- NiV [P4/mmm], uniaxial strain ε = +0.5% along [001]: MACE-MPA-0 (machine-learned potential) elastic strain energy 0.243 meV per atom, uniaxial normal stress (compression negative) 1.283 GPa
- Au2GeLa2Mg2Si3 [C2]: HISS calculated band gap 0.00 eV
- CaS6Sr2U [P21/c]: r²SCAN+rVV10 number of electrons in occupied 6d states per U atom 3.0, number of electrons in occupied 5f states per U atom 2.8, DOS-weighted average of E − E_VBM over occupied U 5f states -1.09 eV, number of electrons in occupied 3p states per S atom 4.8, DOS-weighted average of E − E_VBM over occupied S 3p states -1.48 eV
- Au3Nb13 [Pmmm]: r2SCAN meta-GGA maximum ρλ over the transport axes 22.1 ×10⁻¹⁶ Ω m²
- BiSe6Sm2Tl3 [C2/m]: r²SCAN+rVV10 conduction-band density-of-states effective mass 0.29 mₑ, effective DOS Nc (T = 300 K) 4e+18 cm^-3, energy of the next conduction band above the lowest one 0.70 eV, hole mass 0.38 mₑ, valence-band density-of-states effective mass 0.39 mₑ, Nv at 300 K 6.1e+18 cm^-3
- Ag3Pt6Ru [P3m1]: optPBE-vdW electronic DOS in a window of about ±0.2 eV centered on the Fermi energy 1.022 states/eV per atom
- CMn3Pt [P-4m2]: GGA-PBEsol electronic DOS in a window of about ±0.4 eV centered on the Fermi energy 0.734 states/eV per atom, G_VRH 111.8 GPa, VRH Young's modulus 278.8 GPa, elastic stiffness coefficient c11 382.8 GPa, elastic stiffness coefficient c12 73.79 GPa, elastic stiffness coefficient c13 92.23 GPa
- CaO4Ru [Pbcn]: r2SCAN meta-GGA volume 13.2 A^3/atom
- Ga2MgMnO6 [R3], temp. 600 K: r²SCAN+U κL along a 5.5 W m⁻¹ K⁻¹, lattice thermal conductivity κl in the b direction 5.5 W m⁻¹ K⁻¹, lattice thermal conductivity along the c axis 5.6 W m⁻¹ K⁻¹
- Na2Sb2Th [P-3m1]: HSE06 hybrid DFT elastic stiffness coefficient c33 52.03 GPa, elastic stiffness coefficient c44 22.65 GPa, Poisson's ratio (Voigt–Reuss–Hill average) 0.255, aggregate compressional wave velocity VP 3.487 km s⁻¹, transverse acoustic velocity vT in polycrystalline form 1.998 km s⁻¹, elastic Debye temperature θD 209.2 K
- Au3C6CoKN6 [P312]: r2SCAN meta-GGA net magnetic moment μ 0.18 μ_B/atom
- B6O [R-3m]: r²SCAN + spin-orbit coupling valence-band spin-splitting energy 0.00 meV, valence-band spin-splitting constant 0.00 eV Å, conduction-band spin splitting 0.00 meV, k-linear conduction-band spin-splitting coefficient 0.00 eV Å